Compound & Theory & Remark & Ideal work of separation [J m-2] \\
\hline
Mo₂C (101) deposited on RbHoO₂ (0001) & r2SCAN+rVV10 & this method failed a lab check: work of separation & 0.43 \\